Calculated properties

At the HSE12s level, hexagonal V4InC2As (space group P-6m2) shows a DOS within ~0.2 eV of EF of 0.441 states/eV per atom.
According to r2SCAN+D3(BJ)-ATM, RhPt3In (space group Cmcm) has a DOS within ~0.2 eV of EF of 0.910 states/eV per atom.
At the BEEF-vdW level, tetragonal V5Te4 (space group I4/m) (under 1.5 GPa) (remark: doubtful) shows a DOS within ~0.2 eV of EF of 1.006 states/eV per atom, a spin polarization near the Fermi level of 19.37 % and a highest spin magnetic moment among all atomic sites of 1.291 Bohr magnetons.
At the r2SCAN level, cubic CsGaCl3 (space group Pm-3m) (relaxed from P1) shows a DOS within ~0.2 eV of EF of 0.165 states/eV per atom, a polycrystalline shear modulus in the Voigt-Reuss-Hill approximation of 16.27 GPa, a Young's modulus (Voigt–Reuss–Hill average) of 42.25 GPa, an elastic constant C11 of 53.33 GPa, an elastic constant C12 of 25.66 GPa and an elastic constant C44 of 18.13 GPa.
At the r2SCAN level, monoclinic SiIn (space group Cm) (in the unit cell of SiSn) (remark: doubtful) shows a DOS within ~0.2 eV of EF of 0.391 states/eV per atom.
At the PBEsol level, orthorhombic AgAuGa8 (space group C222) (remark: doubtful) shows a DOS within ~0.2 eV of EF of 0.382 states/eV per atom.
At the TM level, A15 V3Pt (under 1.5 GPa) shows a DOS within ~0.2 eV of EF of 1.415 states/eV per atom.
At the vdW-DF-cx level, orthorhombic Ti2NbAl5 (space group Pmmm) shows a DOS within ~0.2 eV of EF of 0.431 states/eV per atom.
According to SCAN+rVV10, a film, in (001) orientation, of TaNb2 (approximately 10 Å thick, with V on the outermost Nb sites) has a DOS within ~0.2 eV of EF of 1.160 states/eV per atom.
According to PBEsol, the (10-10) facet of rhombohedral SrNiSi2 (space group R-3m) (6.7 Å thick film) (remark: doubtful) has a DOS within ~0.2 eV of EF of 0.546 states/eV per atom.
At the TPSS level, orthorhombic Hf2CrSi6 (space group C222) shows a DOS within ~0.2 eV of EF of 0.317 states/eV per atom.
According to PBEsol, tetragonal FeCoPd6 (space group P4/mmm) has a DOS within ~0.2 eV of EF of 1.309 states/eV per atom, a spin polarization near the Fermi level of -61.79 % and a highest spin magnetic moment among all atomic sites of 3.274 Bohr magnetons.